DFT results

r²SCAN+rVV10 run on Pt2Ge3(100) on PtTe2(0001) finished: smallest cross-interface atomic separation = 2.70 Å
r²SCAN+rVV10 run on Ta(110) on CaF2(111) finished: smallest cross-interface atomic separation = 2.08 Å, interfacial dipole = 1.82 eV
r²SCAN+rVV10 run on Ta2GaC(0001) on Li3N(10-10) finished: smallest cross-interface atomic separation = 1.91 Å, interfacial dipole = 3.45 eV
r²SCAN+rVV10 run on Ta2Se(001) on SrBi2Ta2O9(100) finished: smallest cross-interface atomic separation = 2.90 Å, interfacial dipole = -1.05 eV
r²SCAN+rVV10 run on P-62m TaN(11-20) on P42/mnm TiO2(100) finished: smallest cross-interface atomic separation = 1.99 Å
r²SCAN+rVV10 run on LaNi2(110) on La2Hf2O7(110) finished: smallest cross-interface atomic separation = 1.89 Å, interfacial dipole = 0.51 eV
r²SCAN+rVV10 run on TaS3(10-1) on ZnO(10-10) finished: smallest cross-interface atomic separation = 2.37 Å, interfacial dipole = -0.413 eV
r²SCAN+rVV10 run on SrRuO3(100) on BeTe(110) finished: smallest cross-interface atomic separation = 1.46 Å, interfacial dipole = 0.146 eV